- Cs2ZrI6 (Fm-3m), element: Cs: r²SCAN+rVV10, harmonic r2SCAN+vdW rms vibrational amplitude of Cs per Cartesian direction at 298 K 0.200 Å